Task: estimate the HSE06 hybrid DFT result for tetragonal Na2CdTiS4 (space group I-4).
Answer: theoretical smallest direct gap 3.31 eV

Q: What does HSE06 hybrid DFT give for orthorhombic BiI2Cl (space group Immm)?
A: The theoretical smallest direct gap is 2.28 eV.

Task: estimate the r²SCAN+U+rVV10 result for hexagonal CsMnBr3 (space group P6_3/mmc).
Answer: theoretical smallest direct gap 4.08 eV

Task: estimate the r2SCAN meta-GGA result for rhombohedral BaSeS3 (space group R3m).
Answer: theoretical smallest direct gap 1.11 eV

Q: What does HSE06 hybrid DFT give for tetragonal Rb2CaBr4 (space group I4/mmm)?
A: The theoretical smallest direct gap is 5.49 eV.

Q: What does HSE06 hybrid DFT give for orthorhombic CsHgF (space group Pnma)?
A: The theoretical smallest direct gap is 3.35 eV.

Task: estimate the HSE06 hybrid DFT result for hexagonal BaPb2Cl6 (space group P-62m).
Answer: theoretical smallest direct gap 4.35 eV

Task: estimate the HSE06 hybrid DFT result for Be2I3Br (space group P2221).
Answer: theoretical smallest direct gap 4.86 eV